Simulation summary

Q: What does r²SCAN+rVV10 give for monoclinic Ca5MgSe6 (C2/m)?
A: The zz component of the Mg electric-field-gradient tensor in its principal axis system is -0.081 ×10²¹ V/m², the η of the EFG at Mg is 0.20, the Mg quadrupolar coupling constant CQ (absolute value) is 0.388 MHz and the position of the highest-frequency peak in the magnesium NQR spectrum is 0.116 MHz.

Task: estimate the DFT-r2SCAN result for monoclinic NiPt2 (C2/m).
Answer: zz component of the Ni electric-field-gradient tensor in its principal axis system 1.40 ×10²¹ V/m², η of the EFG at Ni 0.21, Ni quadrupolar coupling constant CQ (absolute value) 5.47 MHz and position of the highest-frequency peak in the nickel NQR spectrum 2.76 MHz

Task: estimate the r²SCAN+rVV10 result for monoclinic C18H16Br2N4 (P21/c).
Answer: zz component of the Br electric-field-gradient tensor in its principal axis system 72.1 ×10²¹ V/m², η of the EFG at Br 0.08, Br quadrupolar coupling constant CQ (absolute value) 538 MHz and position of the highest-frequency peak in the bromine NQR spectrum 269 MHz

Q: What does DFT-r2SCAN give for monoclinic Mo5C2 (C2/c)?
A: The zz component of the C electric-field-gradient tensor in its principal axis system is -0.14 ×10²¹ V/m² and the η of the EFG at C is 0.78.

Task: estimate the r²SCAN+rVV10 result for TlBiCdTe3 (P21/m).
Answer: zz component of the Tl electric-field-gradient tensor in its principal axis system 6.81 ×10²¹ V/m², η of the EFG at Tl 0.09, zz component of the Bi electric-field-gradient tensor in its principal axis system -5.64 ×10²¹ V/m², η of the EFG at Bi 0.32, Bi quadrupolar coupling constant CQ (absolute value) 57.6 MHz and position of the highest-frequency peak in the bismuth NQR spectrum 9.51 MHz

Q: What does r²SCAN+rVV10 give for rhombohedral Rb4NaAt5 (R-3m)?
A: The zz component of the Na electric-field-gradient tensor in its principal axis system is 0.24 ×10²¹ V/m², the η of the EFG at Na is 0.00, the Na quadrupolar coupling constant CQ (absolute value) is 0.598 MHz and the position of the highest-frequency peak in the sodium NQR spectrum is 0.299 MHz.

Task: estimate the DFT-r2SCAN result for tetragonal Mn3P (I-4).
Answer: zz component of the P electric-field-gradient tensor in its principal axis system 1.43 ×10²¹ V/m² and η of the EFG at P 0.82

Q: What does r²SCAN+rVV10 give for orthorhombic RbKPdAs (Ama2)?
A: The zz component of the Rb electric-field-gradient tensor in its principal axis system is -3.66 ×10²¹ V/m², the η of the EFG at Rb is 0.45, the Rb quadrupolar coupling constant CQ (absolute value) is 11.8 MHz, the position of the highest-frequency peak in the rubidium NQR spectrum is 6.10 MHz, the zz component of the K electric-field-gradient tensor in its principal axis system is -1.43 ×10²¹ V/m² and the η of the EFG at K is 0.18.

Task: estimate the r²SCAN+U result for triclinic Cu2Co3O8 (P-1).
Answer: zz component of the Cu electric-field-gradient tensor in its principal axis system 2.80 ×10²¹ V/m², η of the EFG at Cu 0.39, Cu quadrupolar coupling constant CQ (absolute value) 14.9 MHz and position of the highest-frequency peak in the copper NQR spectrum 7.63 MHz

Q: What does DFT-r2SCAN give for Co5Al4Si (P4/mmm)?
A: The zz component of the Si electric-field-gradient tensor in its principal axis system is -0.99 ×10²¹ V/m² and the η of the EFG at Si is 0.00.

Task: estimate the DFT-r2SCAN result for rhombohedral Fe4Co8Ga3Si (R-3m).
Answer: zz component of the Si electric-field-gradient tensor in its principal axis system -0.70 ×10²¹ V/m² and η of the EFG at Si 0.00

Task: estimate the DFT-r2SCAN result for orthorhombic Pd14AgZn (Amm2).
Answer: zz component of the Ag electric-field-gradient tensor in its principal axis system 4.25 ×10²¹ V/m², η of the EFG at Ag 0.19, zz component of the Zn electric-field-gradient tensor in its principal axis system 1.67 ×10²¹ V/m², η of the EFG at Zn 0.40, Zn quadrupolar coupling constant CQ (absolute value) 4.92 MHz and position of the highest-frequency peak in the zinc NQR spectrum 1.43 MHz

Q: What does r²SCAN+rVV10 give for monoclinic Cs2TlPbBr6 (P21/c)?
A: The zz component of the Cs electric-field-gradient tensor in its principal axis system is 2.80 ×10²¹ V/m², the η of the EFG at Cs is 0.19, the Cs quadrupolar coupling constant CQ (absolute value) is 0.232 MHz, the position of the highest-frequency peak in the cesium NQR spectrum is 0.050 MHz, the zz component of the Tl electric-field-gradient tensor in its principal axis system is 1.59 ×10²¹ V/m² and the η of the EFG at Tl is 0.48.

Q: What does r²SCAN+rVV10 give for trigonal Sn2Sb2Te5 (P-3m1)?
A: The zz component of the Sn electric-field-gradient tensor in its principal axis system is -4.66 ×10²¹ V/m², the η of the EFG at Sn is 0.00, the zz component of the Sb electric-field-gradient tensor in its principal axis system is 1.27 ×10²¹ V/m², the η of the EFG at Sb is 0.00, the Sb quadrupolar coupling constant CQ (absolute value) is 16.7 MHz and the position of the highest-frequency peak in the antimony NQR spectrum is 5.00 MHz.

Task: estimate the DFT-r2SCAN result for CaCu9Sn2 (P4/mbm).
Answer: zz component of the Ca electric-field-gradient tensor in its principal axis system -1.35 ×10²¹ V/m², η of the EFG at Ca 0.00, Ca quadrupolar coupling constant CQ (absolute value) 1.33 MHz, position of the highest-frequency peak in the calcium NQR spectrum 0.285 MHz, zz component of the Sn electric-field-gradient tensor in its principal axis system -4.84 ×10²¹ V/m² and η of the EFG at Sn 0.72

Task: estimate the r²SCAN+rVV10 result for monoclinic KCeSiS4 (P21/m).
Answer: zz component of the K electric-field-gradient tensor in its principal axis system 0.83 ×10²¹ V/m², η of the EFG at K 0.43, K quadrupolar coupling constant CQ (absolute value) 1.21 MHz, position of the highest-frequency peak in the potassium NQR spectrum 0.623 MHz, zz component of the Si electric-field-gradient tensor in its principal axis system -1.08 ×10²¹ V/m² and η of the EFG at Si 0.54

Task: estimate the r²SCAN+rVV10 result for AgXeF9 (I4/m).
Answer: zz component of the Ag electric-field-gradient tensor in its principal axis system -21.7 ×10²¹ V/m², η of the EFG at Ag 0.13, zz component of the Xe electric-field-gradient tensor in its principal axis system -50.4 ×10²¹ V/m², η of the EFG at Xe 0.00, Xe quadrupolar coupling constant CQ (absolute value) 139 MHz and position of the highest-frequency peak in the xenon NQR spectrum 69.4 MHz

Q: What does DFT-r2SCAN give for monoclinic Ca3Zn4Si2 (C2/m)?
A: The zz component of the Si electric-field-gradient tensor in its principal axis system is 1.18 ×10²¹ V/m² and the η of the EFG at Si is 0.17.

Q: What does DFT-r2SCAN give for monoclinic KAgHfSeS2 (P21/m)?
A: The zz component of the Hf electric-field-gradient tensor in its principal axis system is 9.66 ×10²¹ V/m², the η of the EFG at Hf is 0.93, the Hf quadrupolar coupling constant CQ (absolute value) is 788 MHz, the position of the highest-frequency peak in the hafnium NQR spectrum is 153 MHz, the zz component of the Se electric-field-gradient tensor in its principal axis system is 16.7 ×10²¹ V/m² and the η of the EFG at Se is 0.02.

Q: What does r²SCAN+U give for CsPuSnCl6 (P312)?
A: The zz component of the Cl electric-field-gradient tensor in its principal axis system is 4.95 ×10²¹ V/m², the η of the EFG at Cl is 0.86, the Cl quadrupolar coupling constant CQ (absolute value) is 9.78 MHz and the position of the highest-frequency peak in the chlorine NQR spectrum is 5.46 MHz.

Q: What does DFT-r2SCAN give for Y2Zn17 (R-3m)?
A: The zz component of the Y electric-field-gradient tensor in its principal axis system is -0.29 ×10²¹ V/m² and the η of the EFG at Y is 0.00.

Q: What does DFT-r2SCAN give for monoclinic Y4N2SeS2 (C2/m)?
A: The zz component of the N electric-field-gradient tensor in its principal axis system is -2.06 ×10²¹ V/m², the η of the EFG at N is 0.11, the N quadrupolar coupling constant CQ (absolute value) is 1.02 MHz, the position of the highest-frequency peak in the nitrogen NQR spectrum is 0.791 MHz, the zz component of the Se electric-field-gradient tensor in its principal axis system is 6.29 ×10²¹ V/m² and the η of the EFG at Se is 0.75.

Q: What does DFT-r2SCAN give for CaY2Al2 (P4/mbm)?
A: The zz component of the Ca electric-field-gradient tensor in its principal axis system is 3.01 ×10²¹ V/m², the η of the EFG at Ca is 0.00, the Ca quadrupolar coupling constant CQ (absolute value) is 2.97 MHz, the position of the highest-frequency peak in the calcium NQR spectrum is 0.636 MHz, the zz component of the Y electric-field-gradient tensor in its principal axis system is 6.95 ×10²¹ V/m² and the η of the EFG at Y is 0.28.

Task: estimate the DFT-r2SCAN result for monoclinic CaLa2Ni4In2 (C2/m).
Answer: zz component of the Ca electric-field-gradient tensor in its principal axis system -2.88 ×10²¹ V/m², η of the EFG at Ca 0.20, Ca quadrupolar coupling constant CQ (absolute value) 2.84 MHz, position of the highest-frequency peak in the calcium NQR spectrum 0.607 MHz, zz component of the La electric-field-gradient tensor in its principal axis system 6.56 ×10²¹ V/m² and η of the EFG at La 0.00

Q: What does DFT-r2SCAN give for YMn2C2 (Fddd)?
A: The zz component of the Y electric-field-gradient tensor in its principal axis system is -7.32 ×10²¹ V/m², the η of the EFG at Y is 0.42, the zz component of the Mn electric-field-gradient tensor in its principal axis system is 2.92 ×10²¹ V/m², the η of the EFG at Mn is 0.59, the Mn quadrupolar coupling constant CQ (absolute value) is 23.3 MHz and the position of the highest-frequency peak in the manganese NQR spectrum is 6.61 MHz.

Q: What does r²SCAN+U give for orthorhombic BiCu2O2(AsO4) (Pnma)?
A: The zz component of the Bi electric-field-gradient tensor in its principal axis system is -40.9 ×10²¹ V/m², the η of the EFG at Bi is 0.09, the Bi quadrupolar coupling constant CQ (absolute value) is 417 MHz, the position of the highest-frequency peak in the bismuth NQR spectrum is 69.5 MHz, the zz component of the As electric-field-gradient tensor in its principal axis system is -7.10 ×10²¹ V/m² and the η of the EFG at As is 0.78.

Task: estimate the DFT-r2SCAN result for MgPtSbO6 (P-31c).
Answer: zz component of the Mg electric-field-gradient tensor in its principal axis system 0.11 ×10²¹ V/m², η of the EFG at Mg 0.04, Mg quadrupolar coupling constant CQ (absolute value) 0.506 MHz, position of the highest-frequency peak in the magnesium NQR spectrum 0.152 MHz, zz component of the Sb electric-field-gradient tensor in its principal axis system 7.53 ×10²¹ V/m² and η of the EFG at Sb 0.00

Task: estimate the r²SCAN+rVV10 result for Cs2LiRhCl6 (P-3m1).
Answer: zz component of the Cs electric-field-gradient tensor in its principal axis system 4.63 ×10²¹ V/m², η of the EFG at Cs 0.00, Cs quadrupolar coupling constant CQ (absolute value) 0.384 MHz, position of the highest-frequency peak in the cesium NQR spectrum 0.082 MHz, zz component of the Li electric-field-gradient tensor in its principal axis system 0.036 ×10²¹ V/m² and η of the EFG at Li 0.00

Q: What does r²SCAN+rVV10 give for tetragonal Tl2HfBr5Cl (I4mm)?
A: The zz component of the Cl electric-field-gradient tensor in its principal axis system is 3.81 ×10²¹ V/m², the η of the EFG at Cl is 0.00, the Cl quadrupolar coupling constant CQ (absolute value) is 7.52 MHz and the position of the highest-frequency peak in the chlorine NQR spectrum is 3.76 MHz.

Q: What does r²SCAN+U+rVV10 give for TlMgVCl6 (C2/c)?
A: The zz component of the V electric-field-gradient tensor in its principal axis system is 6.81 ×10²¹ V/m², the η of the EFG at V is 0.73, the V quadrupolar coupling constant CQ (absolute value) is 8.56 MHz and the position of the highest-frequency peak in the vanadium NQR spectrum is 1.73 MHz.

Q: What does r²SCAN+rVV10 give for rhombohedral TbHI2 (R3m)?
A: The zz component of the H electric-field-gradient tensor in its principal axis system is -0.38 ×10²¹ V/m², the η of the EFG at H is 0.00, the H quadrupolar coupling constant CQ (absolute value) is 0.027 MHz and the position of the highest-frequency peak in the hydrogen NQR spectrum is 0.020 MHz.

Q: What does r²SCAN+U+rVV10 give for KHgCrCl6 (P-31c)?
A: The zz component of the K electric-field-gradient tensor in its principal axis system is -0.67 ×10²¹ V/m², the η of the EFG at K is 0.00, the K quadrupolar coupling constant CQ (absolute value) is 0.981 MHz and the position of the highest-frequency peak in the potassium NQR spectrum is 0.490 MHz.